Simulation summary

Formula, Space group, Functional, Result
Ge2Si, "Imm2, #44", Tersoff (force field), cell volume V 260.5 Å³; number of atoms in the cell 12; volume per atom 21.71 Å³
Nb2Si, "I4/mcm, #140", r²SCAN+SOC, unit cell volume 195.6 Å³; number of atoms in the cell 12
HfFe3, R-3m, r2SCAN, "unit-cell volume (hexagonal axes, 36 atoms) 507.9 Å³"
tetragonal ZrO2, -, PET-OMat-S (machine-learned potential), unit-cell volume 69.34 Å³; number of formula units Z 2; volume per atom 11.56 Å³
LaYTi2O6, "Pmc21, #26", r²SCAN+U, unit-cell volume 243.2 Å³; number of atoms in the cell 20
Cu2CdTiS4, "I-42m, #121", PBEsol, unit-cell volume (Z = 2) 312.0 Å³
In2SnO5, "Cmcm, #63", HSE06, unit cell volume (Z = 4) 449.9 Å³
AcCd5, "P6/mmm, #191", r2SCAN, unit cell volume (Z = 1) 151.0 Å³
CeCo3Ag2, "P6/mmm, #191", PET-OMat-S (machine-learned potential), cell volume (Z = 1) 100.9 Å³
V2Pt, Fmmm, PBEsol, volume of the unit cell (Z = 4) 164.5 Å³
Ba2La3Zn4, "I4/mmm, #139", r²SCAN+rVV10, unit cell volume (Z = 2) 553.1 Å³
Ti2NbSiGe5, "C2, #5", PBEsol, unit cell volume (18 atoms) 275.7 Å³; volume per atom 15.32 Å³